1. tetragonal Ag3Pm5 (space group P4/mmm, #123): r2SCAN density ρ 7.75 g/cm³, ΔE vs. competing phases 9 meV atom⁻¹, DOS at the Fermi level 0.80 per eV per atom
2. tetragonal Ta4N5 (space group I4/m, #87): PBEsol line resistivity at 8 nm linewidth and 300 K (square cross-section) 21.7 μΩ-cm